Calculated properties

tetragonal ZrAl3(101) on top of hexagonal Ti2AlC(0001)
functional: r²SCAN+rVV10
ideal work of separation: 3.63 J/m2
shortest distance across the interface: 2.54 Å
contact potential across the interface: -0.45 eV

cubic Sc2O3(100) on top of hexagonal CdS(11-20)
functional: r²SCAN+rVV10
ideal work of separation: 1.02 J/m2
shortest distance across the interface: 2.10 Å
interfacial dipole energy: -1.26 eV